Ba₃CrO₆ [Cmc2₁, no. 36], valence-band holes; HSE06 with spin–orbit coupling; Seebeck coefficient S at T = 900 K and doping concentration 1e+18 cm⁻³ 740 μV/K; Seebeck coefficient S at T = 900 K and doping concentration 1e+19 cm⁻³ 542 μV/K; Seebeck coefficient S at T = 900 K and doping concentration 1e+20 cm⁻³ 342 μV/K; Seebeck coefficient S at T = 900 K and doping concentration 1e+21 cm⁻³ 138 μV/K
Li₃PrSb₂ [P3̄m1, no. 164], valence-band holes; r2SCAN with spin–orbit coupling (remark: The undoped crystal's own electrons and holes change the coefficient by 10 μV/K or more up to 10¹⁹ per cm³ at 300 K, up to 10²⁰ at 600 K and up to 10²⁰ at 900 K, and the second set's often at heavier doping and lower temperature too. Those values, of which some even have their sign reversed, hang on the overlap, and on giving electrons and holes the same relaxation time. r2SCAN can close a real gap. In the DFT code and without spin-orbit coupling, HSE06 gives these bands a gap of 0.07 eV); Seebeck coefficient S at T = 900 K and doping concentration 1e+18 cm⁻³ -30 μV/K; Seebeck coefficient S at T = 900 K and doping concentration 1e+19 cm⁻³ -23 μV/K; Seebeck coefficient S at T = 900 K and doping concentration 1e+20 cm⁻³ 41 μV/K; Seebeck coefficient S at T = 900 K and doping concentration 1e+21 cm⁻³ 68 μV/K
6H-ZnS [P63mc], holes; r2SCAN with spin–orbit coupling; Seebeck coefficient S at T = 900 K and doping concentration 1e+18 cm⁻³ 725 μV/K; Seebeck coefficient S at T = 900 K and doping concentration 1e+19 cm⁻³ 527 μV/K; Seebeck coefficient S at T = 900 K and doping concentration 1e+20 cm⁻³ 331 μV/K
BiRhSe [P213], holes; r2SCAN with spin–orbit coupling (remark: The undoped crystal's own electrons and holes change the coefficient by 10 μV/K or more up to 10¹⁸ per cm³ at 300 K, up to 10¹⁹ at 600 K and up to 10²⁰ at 900 K, and the second set's often at heavier doping and lower temperature too. Those values hang on the gap, and on giving electrons and holes the same relaxation time. r2SCAN usually makes a gap too narrow. HSE06 gives these bands a gap of 0.54 eV); Seebeck coefficient S at T = 900 K and doping concentration 1e+18 cm⁻³ 50 μV/K; Seebeck coefficient S at T = 900 K and doping concentration 1e+19 cm⁻³ 74 μV/K; Seebeck coefficient S at T = 900 K and doping concentration 1e+20 cm⁻³ 200 μV/K; Seebeck coefficient S at T = 900 K and doping concentration 1e+21 cm⁻³ 118 μV/K
BaGa₂O₄ [Ama2, no. 40], valence-band holes; r2SCAN with spin–orbit coupling; Seebeck coefficient S at T = 900 K and doping concentration 1e+18 cm⁻³ 846 μV/K; Seebeck coefficient S at T = 900 K and doping concentration 1e+19 cm⁻³ 648 μV/K; Seebeck coefficient S at T = 900 K and doping concentration 1e+20 cm⁻³ 450 μV/K; Seebeck coefficient S at T = 900 K and doping concentration 1e+21 cm⁻³ 254 μV/K
ZnPSeS₂ [C2/m, no. 12], conduction electrons; r2SCAN with spin–orbit coupling; Seebeck coefficient S at T = 900 K and doping concentration 1e+18 cm⁻³ -596 μV/K; Seebeck coefficient S at T = 900 K and doping concentration 1e+19 cm⁻³ -403 μV/K; Seebeck coefficient S at T = 900 K and doping concentration 1e+20 cm⁻³ -243 μV/K; Seebeck coefficient S at T = 900 K and doping concentration 1e+21 cm⁻³ -138 μV/K
rhombohedral Sb₂Se₃, valence-band holes; HSE06 with spin–orbit coupling; Seebeck coefficient S at T = 900 K and doping concentration 1e+19 cm⁻³ 245 μV/K; Seebeck coefficient S at T = 900 K and doping concentration 1e+20 cm⁻³ 236 μV/K; Seebeck coefficient S at T = 900 K and doping concentration 1e+21 cm⁻³ 98 μV/K
LuNbO₄ [P2/c, no. 13], conduction electrons; r2SCAN with spin–orbit coupling; Seebeck coefficient S at T = 900 K and doping concentration 1e+18 cm⁻³ -823 μV/K; Seebeck coefficient S at T = 900 K and doping concentration 1e+19 cm⁻³ -624 μV/K; Seebeck coefficient S at T = 900 K and doping concentration 1e+20 cm⁻³ -426 μV/K; Seebeck coefficient S at T = 900 K and doping concentration 1e+21 cm⁻³ -232 μV/K
Al₁₀Si₂O₁₉ [Pm, no. 6], valence-band holes; HSE06 with spin–orbit coupling (remark: The holes are so heavy that they may hop rather than move in bands, which the calculation assumes); Seebeck coefficient S at T = 900 K and doping concentration 1e+18 cm⁻³ 806 μV/K; Seebeck coefficient S at T = 900 K and doping concentration 1e+19 cm⁻³ 607 μV/K; Seebeck coefficient S at T = 900 K and doping concentration 1e+20 cm⁻³ 408 μV/K; Seebeck coefficient S at T = 900 K and doping concentration 1e+21 cm⁻³ 201 μV/K
ordered AuTe₀.₅S₀.₅ [Cm, no. 8], conduction electrons; HSE06 with spin–orbit coupling; Seebeck coefficient S at T = 900 K and doping concentration 1e+18 cm⁻³ -32 μV/K; Seebeck coefficient S at T = 900 K and doping concentration 1e+19 cm⁻³ -38 μV/K; Seebeck coefficient S at T = 900 K and doping concentration 1e+20 cm⁻³ -87 μV/K; Seebeck coefficient S at T = 900 K and doping concentration 1e+21 cm⁻³ -59 μV/K
ordered Hf₀.₇₅Zr₀.₂₅O₂ [P1, no. 1], conduction electrons; r2SCAN with spin–orbit coupling; Seebeck coefficient S at T = 900 K and doping concentration 1e+18 cm⁻³ -820 μV/K; Seebeck coefficient S at T = 900 K and doping concentration 1e+19 cm⁻³ -622 μV/K; Seebeck coefficient S at T = 900 K and doping concentration 1e+20 cm⁻³ -424 μV/K; Seebeck coefficient S at T = 900 K and doping concentration 1e+21 cm⁻³ -233 μV/K
BeAs₂ [C2/c, no. 15], valence-band holes; r2SCAN with spin–orbit coupling (remark: The undoped crystal's own electrons and holes change the coefficient by 10 μV/K or more up to 10¹⁸ per cm³ at 600 K and up to 10¹⁹ at 900 K, and the second set's often at heavier doping and lower temperature too. Those values hang on the gap, and on giving electrons and holes the same relaxation time. r2SCAN usually makes a gap too narrow. HSE06 gives these bands a gap of 0.92 eV); Seebeck coefficient S at T = 900 K and doping concentration 1e+18 cm⁻³ 98 μV/K; Seebeck coefficient S at T = 900 K and doping concentration 1e+19 cm⁻³ 339 μV/K; Seebeck coefficient S at T = 900 K and doping concentration 1e+20 cm⁻³ 225 μV/K; Seebeck coefficient S at T = 900 K and doping concentration 1e+21 cm⁻³ 93 μV/K